Simulation summary

Sc4V6C9 in Cm, compare: mixture by RPBE against the same mixture relaxed again -> energy above the competing-phase mixture (RPBE) 82 meV/atom
Ti₄N₅ in No. 87, compare: mixture by RPBE against the same mixture relaxed again -> energy above the competing-phase mixture (RPBE) 66 meV/atom